DFT results

We ran DFT (LDA) on CrC (space group Fm-3m) and found that its unit cell volume (Z = 4) is 63.93 Å³ and its volume per atom is 7.991 Å³.

We ran r2SCAN+SOC on Ir2Sc3Tl (space group P4/mmm, No. 123) and found that its unit cell volume is 112.9 Å³ and its number of formula units Z is 1.

When rock-salt SrO (space group Fm-3m) is calculated with N12, the unit cell volume (8 atoms) is 134.7 Å³ and the volume per atom is 16.84 Å³.

We ran DFT-PBEsol on MgCdZn4O6 (space group P2/m) and found that its unit cell volume (Z = 1) is 123.3 Å³.

When Cd2Li4PdSn (space group P4/mmm, No. 123) is calculated with MACE-MPA-0 (machine-learned potential), the unit cell volume (8 atoms) is 138.2 Å³.

We ran DFT-PBEsol on Ag2Mg (space group Cmcm, No. 63) and found that its unit cell volume (12 atoms) is 206.7 Å³.

When S4ScSiTl (space group P2_1/m, No. 11) is calculated with DFT-r2SCAN, the unit cell volume (14 atoms) is 329.8 Å³ and the volume per atom is 23.56 Å³.

When Ag2AlCuSc4 (space group R-3m, No. 166) is calculated with DFT-PBEsol, the unit cell volume (hexagonal axes) is 447.6 Å³, the number of atoms in the cell is 24 and the volume per atom is 18.65 Å³.

We ran r2SCAN+rVV10 on Ga2Te3 (space group Cc, No. 9) and found that its unit cell volume is 623.4 Å³, its number of atoms in the cell is 20 and its volume per atom is 31.17 Å³.

We ran DFT-r2SCAN on Cu6MnSb6SiF42 (space group R-3) and found that its unit cell volume (hexagonal axes, 168 atoms) is 2362 Å³.

When CGe3Si4 (space group P-4m2, No. 115) is calculated with HSE12, the unit cell volume is 144.1 Å³ and the number of formula units Z is 1.

We ran DFT-PBEsol on CdIn2Se4 (space group Aem2) and found that its unit cell volume is 789.9 Å³ and its number of formula units Z is 4.

We ran DFT-r2SCAN on PrSn3 (space group Pm-3m, No. 221) and found that its unit cell volume (4 atoms) is 109.2 Å³.

When Hf3PtS8 (space group P-3m1, No. 164) is calculated with PET-MAD-S 1.6+D3(BJ) (machine-learned potential), the unit cell volume is 255.4 Å³, the number of atoms in the cell is 12 and the volume per atom is 21.28 Å³.

We ran r2SCAN+rVV10 on cubic antiperovskite Ba3OSn and found that its unit cell volume is 160.7 Å³, its number of formula units Z is 1 and its volume per atom is 32.15 Å³.

When MoW3SSe7 (space group P3m1) is calculated with rev-vdW-DF2, the unit cell volume is 242.8 Å³, the number of formula units Z is 1 and the volume per atom is 20.23 Å³.

We ran r2SCAN+rVV10 on BrCuN (space group Cmce, No. 64) and found that its unit cell volume is 484.8 Å³ and its number of atoms in the cell is 24.

We ran DFT-r2SCAN on LuAgS2 (space group R3m) and found that its unit cell volume (hexagonal axes, Z = 3) is 270.8 Å³.

We ran DFT-HSE06 on CaGeK5O8P (space group P2_1, No. 4) and found that its unit cell volume is 540.2 Å³, its number of formula units Z is 2 and its volume per atom is 16.88 Å³.

When AsLiO5Th3 (space group R-3m, No. 166) is calculated with DFT-r2SCAN, the unit cell volume (hexagonal axes, 60 atoms) is 936.6 Å³.

When Ag4Si (space group Im-3m) is calculated with DFT-HSE06, the unit cell volume (10 atoms) is 205.0 Å³ and the volume per atom is 20.50 Å³.

We ran SevenNet-l3i5 (machine-learned potential) on L21 Co2GaMn and found that its unit cell volume (Z = 4) is 187.0 Å³.

We ran DFT-PBEsol on InSn (space group P21/m) and found that its unit cell volume (Z = 2) is 104.3 Å³.

We ran DFT-r2SCAN on Hf3N4Sc (space group Pm-3m, No. 221) and found that its unit cell volume is 91.94 Å³, its number of formula units Z is 1 and its volume per atom is 11.49 Å³.

We ran DFT-HSE06 on InKSb (space group C2/m, No. 12) and found that its unit cell volume (12 atoms) is 439.9 Å³ and its volume per atom is 36.66 Å³.

When Li3NbSeTe3 (space group R3m) is calculated with PET-OMat-S (machine-learned potential), the unit cell volume (hexagonal axes) is 655.6 Å³ and the number of formula units Z is 3.

We ran r2SCAN+U on F4NiTl2 (space group I4/mmm, No. 139) and found that its unit cell volume is 230.6 Å³ and its number of atoms in the cell is 14.

We ran DFT-PBE on Si2TaTi (space group Pmmm, No. 47) and found that its unit cell volume is 61.13 Å³, its number of atoms in the cell is 4 and its volume per atom is 15.28 Å³.

We ran DFT-r2SCAN on SiY2 (space group I4/mmm, No. 139) and found that its unit cell volume (12 atoms) is 304.2 Å³ and its volume per atom is 25.35 Å³.

When CsCl-type LaAg (space group Pm-3m) is calculated with r2SCAN+SOC, the unit cell volume is 55.52 Å³ and the number of atoms in the cell is 2.

When Bi3Br4S4Sb (space group P1, No. 1) is calculated with rVV10, the unit cell volume is 341.8 Å³ and the number of formula units Z is 1.

When wurtzite AsIn is calculated with DFT-PBEsol, the unit cell volume is 112.9 Å³ and the number of formula units Z is 2.